First-principles data

Within N12-SX, ordered BaS0.2Se0.8 [No. 71] is found to have a calculated band-gap energy of 2.97 eV.

Within r²SCAN, ordered MgAs0.5P3.5 [No. 1] is found to have a calculated band-gap energy of 0.67 eV.